First-principles data

r2SCAN + SOC gives K3Cu3As2 in R-3m (remark: The undoped crystal's own electrons and holes change the coefficient by 10 μV/K or more up to 10¹⁸ per cm³ at 900 K, and the second set's often at heavier doping and lower temperature too. Those values hang on the gap, and on giving electrons and holes the same relaxation time. r2SCAN usually makes a gap too narrow. HSE06 gives these bands a gap of 2.04 eV) an intrinsic σ/τ along the a axis at 900 K of 0.0034 ×10¹⁸ per Ω m s and a conductivity-to-relaxation-time ratio (undoped, c direction, 900 K) of 0.0016 ×10¹⁸ per Ω m s.